[SCAN] Heusler CuNi2Sb: unit-cell volume (16 atoms) = 205.9 Å³